{"compound": "Ta3Hf3N", "space_group": "Fd-3m", "method": "DFT-r2SCAN", "states at Fermi level with spin-orbit coupling [per eV per atom]": 0.89, "cohesive energy with spin-orbit coupling [eV/atom]": 6.99}
{"compound": "HfTiAu6", "space_group": "C2/m", "method": "DFT-r2SCAN", "states at Fermi level with spin-orbit coupling [per eV per atom]": 0.46}
{"compound": "Mn3SbP6O24", "space_group": "R3", "method": "r2SCAN+U", "states at Fermi level with spin-orbit coupling [per eV per atom]": 0.34}
{"compound": "In2PdIr", "space_group": "P4/mmm", "method": "DFT-r2SCAN", "states at Fermi level with spin-orbit coupling [per eV per atom]": 0.22}
{"compound": "InAuCuZr", "space_group": "F-43m", "method": "DFT-r2SCAN", "states at Fermi level with spin-orbit coupling [per eV per atom]": 0.33}
{"compound": "AlIr2NbCa", "space_group": "I-4m2", "method": "DFT-r2SCAN", "states at Fermi level with spin-orbit coupling [per eV per atom]": 0.64, "cohesive energy with spin-orbit coupling [eV/atom]": 5.67}
{"compound": "HfNiGe2", "space_group": "P4/nmm", "method": "DFT-r2SCAN", "states at Fermi level with spin-orbit coupling [per eV per atom]": 0.52}
{"compound": "Al6PtSr", "space_group": "P4/mmm", "method": "DFT-r2SCAN", "states at Fermi level with spin-orbit coupling [per eV per atom]": 0.27}
{"compound": "Pt5HfSc4", "space_group": "P4/mmm", "method": "DFT-r2SCAN", "states at Fermi level with spin-orbit coupling [per eV per atom]": 0.62, "cohesive energy with spin-orbit coupling [eV/atom]": 6.00}
{"compound": "Ce2Ni3OsSi4", "space_group": "P-4m2", "method": "DFT-r2SCAN", "states at Fermi level with spin-orbit coupling [per eV per atom]": 0.53}
{"compound": "W2V3", "space_group": "C2/m", "method": "DFT-r2SCAN", "states at Fermi level with spin-orbit coupling [per eV per atom]": 1.07, "cohesive energy with spin-orbit coupling [eV/atom]": 5.87}
{"compound": "Ti5Mn4Sn", "space_group": "P4/mmm", "method": "DFT-r2SCAN", "states at Fermi level with spin-orbit coupling [per eV per atom]": 0.93}
{"compound": "Sn2PtSc6", "space_group": "P-62m", "method": "DFT-r2SCAN", "states at Fermi level with spin-orbit coupling [per eV per atom]": 0.73}
{"compound": "Pd3NiTiHf2As4", "space_group": "Pm", "method": "DFT-r2SCAN", "states at Fermi level with spin-orbit coupling [per eV per atom]": 0.11}
{"compound": "AuMo3N", "space_group": "Pm-3m", "method": "DFT-r2SCAN", "states at Fermi level with spin-orbit coupling [per eV per atom]": 0.82}
{"compound": "Ti6NbIr5", "space_group": "Immm", "method": "DFT-r2SCAN", "states at Fermi level with spin-orbit coupling [per eV per atom]": 0.45, "cohesive energy with spin-orbit coupling [eV/atom]": 6.38}
{"compound": "La2Pt4AuAl3", "space_group": "P-4m2", "method": "DFT-r2SCAN", "states at Fermi level with spin-orbit coupling [per eV per atom]": 0.42}
{"compound": "Ba4NiOs2O12", "space_group": "R-3m", "method": "r2SCAN+U", "states at Fermi level with spin-orbit coupling [per eV per atom]": 0.23}
{"compound": "Pt7Ca4Ge6", "space_group": "Im-3m", "method": "DFT-r2SCAN", "states at Fermi level with spin-orbit coupling [per eV per atom]": 0.32}
{"compound": "In8Au3Ba3", "space_group": "C2/m", "method": "DFT-r2SCAN", "states at Fermi level with spin-orbit coupling [per eV per atom]": 0.47}
{"compound": "AuAgZr6", "space_group": "I4/mmm", "method": "DFT-r2SCAN", "states at Fermi level with spin-orbit coupling [per eV per atom]": 0.64}
{"compound": "SrLa2SbN", "space_group": "P4/mmm", "method": "r2SCAN+rVV10", "states at Fermi level with spin-orbit coupling [per eV per atom]": 0.62}
{"compound": "Sn4Ba3Ge2", "space_group": "C2/m", "method": "DFT-r2SCAN", "states at Fermi level with spin-orbit coupling [per eV per atom]": 0.03}
{"compound": "Ti2Au2In", "space_group": "P4/mbm", "method": "DFT-r2SCAN", "states at Fermi level with spin-orbit coupling [per eV per atom]": 0.39}
{"compound": "PtRhRuMo", "space_group": "Pmmm", "method": "DFT-r2SCAN", "states at Fermi level with spin-orbit coupling [per eV per atom]": 0.91}
{"compound": "Ga4V2Hf", "space_group": "I4/mmm", "method": "DFT-r2SCAN", "states at Fermi level with spin-orbit coupling [per eV per atom]": 0.16}
{"compound": "Bi2Au9Ca", "space_group": "P6_3/mmc", "method": "DFT-r2SCAN", "states at Fermi level with spin-orbit coupling [per eV per atom]": 0.34}
{"compound": "SnGa2ZnSr", "space_group": "Imm2", "method": "DFT-r2SCAN", "states at Fermi level with spin-orbit coupling [per eV per atom]": 0.18}
{"compound": "Mo4WNb", "space_group": "Cmmm", "method": "DFT-r2SCAN", "states at Fermi level with spin-orbit coupling [per eV per atom]": 0.46}
{"compound": "LaGaI", "space_group": "P-3m1", "method": "r2SCAN+rVV10", "states at Fermi level with spin-orbit coupling [per eV per atom]": 0.14}
{"compound": "Bi2PtBa", "space_group": "Cmcm", "method": "r2SCAN+rVV10", "states at Fermi level with spin-orbit coupling [per eV per atom]": 0.36}
{"compound": "Tl2AgTeO6", "space_group": "R3", "method": "DFT-r2SCAN", "states at Fermi level with spin-orbit coupling [per eV per atom]": 0.22}